Task: estimate the r2SCAN result for Zr2GaAl3 (R-3m, No. 166).
Answer: unscreened plasma energy of the conduction electrons 1.97 eV, lowest plasmon excitation energy 16.44 eV, solar absorptance αs (opaque) 43 %, luminous transmittance of a 10 nm thick film 18 %, hyperbolic window width 0.00 eV and mean interband ε″ (800–2500 nm) 37

Q: What does r²SCAN+U and HSE06 give for CsCrF4 (P-62m)?
A: The strongest infrared line wavenumber is 552 cm-1, the intensity of the strongest infrared line is 674 km/mol, the total integrated IR intensity is 1659 km/mol and the highest polar longitudinal optical phonon frequency is 647 cm-1.

Task: estimate the B1WC result for GeSiO4 (Cmmm, No. 65) (pressure: 6 GPa).
Answer: calculated lowest direct band-gap energy E_dir 5.215 eV

Task: estimate the HSE06 result for Ca2RhIn3 (R-3m, No. 166).
Answer: N(E) within ~0.4 eV of EF 0.403 states/eV per atom